Computed values

KO (110) covered by FeNi (101) | r²SCAN+rVV10 | shortest distance across 1.88 Å | interface dipole 3.39 eV
P-6m2 WN(10-10) on F-43m SiC(110) | r²SCAN+rVV10 | shortest distance across 1.46 Å | interface dipole 0.12 eV